EV93 gives monoclinic barium indate (Ba$_2$In$_2$O$_5$) [C2/m] (remark: doubtful) a directionally averaged hole effective mass (harmonic mean) of 1.541 mₑ.
r²SCAN predicts that tetragonal SrCu$_2$SiS$_4$ [I$\bar{4}$2m] has a high-frequency dielectric constant of 6.30, an ionic permittivity of 3.80, a refractive index (RI) of 2.51, an optical anisotropy Δn of 0.216, a reflectance in the transparent region below the gap of 0.185 and a clamped-ion polarisability of 24.1 Å³ per formula unit.